Calculated properties

crystal, space group, case, theory, remark, result
tungstenite (WS2), P63/mmc, complex formed by a sulfur vacancy and a tungsten vacancy, DFT-HSE06, shallow levels aren't counted, highest stable charge state 0 e; lowest stable net charge -2 e
wurtzite AlN, P63mc, complex formed by calcium replacing aluminum and scandium replacing aluminum, DFT-HSE06, shallow levels aren't counted, highest stable charge state 1 e; lowest stable net charge -1 e
bixbyite In2O3, Ia-3, Si on In's site next to interstitial F, DFT-HSE06, the host may rearrange around Si_In–F_i(+1); Si_In–F_i can rearrange into a lower defect; shallow levels aren't counted, highest stable charge state 1 e
2H-WSe2, P63/mmc, complex formed by tantalum replacing tungsten and a tungsten vacancy, DFT-HSE06, shallow levels aren't counted, highest stable charge state 0 e
monoclinic ZrO2, P21/c, Ta on Zr's site next to interstitial H, DFT-HSE06, shallow levels aren't counted, highest stable charge state 2 e; lowest stable net charge -1 e
cubic diamond (C), -, beryllium substitutional, DFT-HSE06, shallow levels aren't counted, highest stable charge state 1 e; lowest stable net charge -2 e
rutile GeO2, -, complex formed by silicon replacing germanium and an oxygen vacancy, DFT-HSE06, shallow levels aren't counted, highest stable charge state 2 e; lowest stable net charge 0 e